{"compound": "BaPb3S4", "space_group": "Cmmm", "system": "+0.8% uniaxial strain along [010]", "method": "DFT-r2SCAN", "lowest q = 0 optical phonon frequency ν_opt (minus sign if imaginary) [cm⁻¹]": -85.52}